First-principles data

Compound & Symmetry & Method & Result \\
\hline
GeNiSi & F-43m, No. 216 & DFT-PBE & cell volume 176.5 Å³; number of formula units Z 4; volume per atom 14.71 Å³ \\
CaPdIn6 & P4/mmm & optPBE-vdW & volume of the unit cell 214.2 Å³; number of formula units Z 1 \\
MnFeZn4 & P4/mmm, No. 123 & DFT-PBEsol & cell volume V 76.83 Å³; number of atoms in the cell 6 \\
GaAl2B5N8 & P3m1, No. 156 & rVV10 & cell volume 179.6 Å³; number of formula units Z 1; volume per atom 11.23 Å³ \\
SbGa2AlN4 & P-42m, No. 111 & DFT-PBEsol & unit-cell volume (Z = 1) 102.2 Å³ \\
SrNiPF & P4/nmm, No. 129 & DFT (r2SCAN) & unit cell volume (8 atoms) 132.4 Å³ \\
TaSeS & Pm, No. 6 & rev-vdW-DF2 & unit cell volume (Z = 4) 245.6 Å³ \\
CsCuF6 & R-3, No. 148 & MS1 & unit cell volume (hexagonal axes) 415.6 Å³; number of formula units Z 3 \\
K2AgF3 & P-3m1, No. 164 & DFT (LDA) & volume of the conventional unit cell (Z = 1) 94.74 Å³ \\
Ag7Pb3 & C2/m, No. 12 & DFT (r2SCAN) & unit cell volume 416.1 Å³; number of atoms in the cell 20 \\
BaLa2ZnO5 & I4/mcm, No. 140 & RPBE & unit cell volume (Z = 4) 581.8 Å³ \\
AlB5N4Sb2 & Cm, No. 8 & DFT (LDA) & cell volume V 323.1 Å³; number of atoms in the cell 24; volume per atom 13.46 Å³ \\
Zr3NbSe8 & R-3m, No. 166 & DFT (r2SCAN) & cell volume (hexagonal axes, Z = 3) 958.3 Å³ \\
ScNbO4 & Cmc21, No. 36 & DFT-PBE & volume of the unit cell (24 atoms) 313.4 Å³ \\
ordered LiAlSe0.5Te1.5 & C2, No. 5 & DFT (r2SCAN) & cell volume V 453.4 Å³; number of atoms in the cell 16 \\
Na3TbCd2Pb2 & Fmm2, No. 42 & DFT (r2SCAN) & cell volume (Z = 4) 832.6 Å³ \\
ordered In0.5Al0.25Ga0.25S & P1, No. 1 & DFT-PBEsol & unit cell volume (8 atoms) 184.6 Å³ \\
CsAuC2 & P4/mmm, No. 123 & PBEsol+D3(BJ) & volume of the conventional unit cell (4 atoms) 111.1 Å³ \\
FeRh4CuGa2 & P4/mmm, No. 123 & PET-OMat-S (machine-learned potential) & conventional cell volume (8 atoms) 108.5 Å³; volume per atom 13.56 Å³ \\
VGeSi & Fdd2, No. 43 & SevenNet-l3i5 (machine-learned potential) & cell volume 330.8 Å³; number of formula units Z 8 \\
HfTi3NbN5 & R3m, No. 160 & DFT-PBEsol & volume of the unit cell (hexagonal axes) 299.1 Å³; number of formula units Z 3 \\
ZnLa2N2 & I4/mmm, No. 139 & hybrid DFT (HSE06) & cell volume V 180.7 Å³; number of formula units Z 2 \\
MnPd3 & R-3m, No. 166 & r2SCAN+rVV10 & conventional cell volume (hexagonal axes) 175.5 Å³; number of atoms in the cell 12 \\
ZrPt6Cu & P4/mmm, No. 123 & EAM (force field) & unit cell volume 123.9 Å³; number of formula units Z 1; volume per atom 15.48 Å³ \\
TaTi2 & Fd-3m & MS-B86bl & cell volume V (24 atoms) 417.3 Å³ \\
AlB3N3P & Pmm2 & GFN1-xTB (tight binding) & volume of the unit cell 93.87 Å³; number of atoms in the cell 8; volume per atom 11.73 Å³ \\
AlMnNi2C & P4/mmm, No. 123 & PET-OMat-S (machine-learned potential) & unit-cell volume 53.32 Å³; number of atoms in the cell 5 \\
Ba2ScAgO4 & P4/mmm & DFT (r2SCAN) & unit-cell volume (Z = 1) 143.4 Å³ \\
MgPb3 & Pm-3m, No. 221 & DFT-PBE & unit cell volume 117.3 Å³; number of formula units Z 1; volume per atom 29.33 Å³ \\
LaIn2 & Imma & DFT (r2SCAN) & unit cell volume 341.5 Å³; number of formula units Z 4 \\
ordered PtSn0.5Si0.5 & Pmn21, No. 31 & PET-OMAD-S (machine-learned potential) & unit cell volume 135.6 Å³; number of atoms in the cell 8; volume per atom 16.95 Å³ \\
K4AuICl2 & P2/m, No. 10 & DFT-PBEsol & unit cell volume (8 atoms) 278.6 Å³ \\